DFT results

Calculations on ordered Mg0.5Zn3.5S3O (P3m1) with r2SCAN+D4 (remark: doubtful: it includes the strain energy of another functional's geometry) yield an energy of mixing from MgZn7O8 and MgZn7S8 in the P3m1 structure of 55.09 meV/atom.